Formula, Symmetry, Method, Result
KGaTe2, I-42d, PBEsol+U, unit cell volume (16 atoms) 564.2 Å³
WAlS4, C2/m, optB88-vdW, cell volume 449.1 Å³; number of formula units Z 4
Pb2Cr3As2O2, I-4m2, GGA-PBEsol, unit cell volume 296.2 Å³; number of atoms in the cell 18
BaAg2GeSSe3, P1, HSE, unit cell volume 211.6 Å³; number of atoms in the cell 8; volume per atom 26.44 Å³
Mo6SnSi, P4/mmm, PET-MAD-S 1.6 (machine-learned potential), cell volume V 125.1 Å³; number of formula units Z 1; volume per atom 15.63 Å³
As2Se2S, P21/m, r2SCAN+rVV10, volume of the conventional unit cell 234.9 Å³; number of formula units Z 2; volume per atom 23.49 Å³
Ba2Pt2I, P63/mmc, LDA, conventional cell volume (10 atoms) 312.7 Å³
SbGaO2Se, P4mm, MACE-MPA-0 (machine-learned potential), volume of the conventional unit cell 85.15 Å³; number of formula units Z 1
NiPdSi, F-43m, GGA-PBEsol, unit cell volume (Z = 4) 164.5 Å³; volume per atom 13.71 Å³
D024 TiPd3, -, vdW-DF-cx, volume of the conventional unit cell (Z = 4) 232.6 Å³; volume per atom 14.54 Å³
Mg3Pd13, Amm2, r²SCAN, unit-cell volume (Z = 2) 483.5 Å³; volume per atom 15.11 Å³
GaSe, F-43m, PBE+D3(BJ), volume of the unit cell 227.1 Å³; number of atoms in the cell 8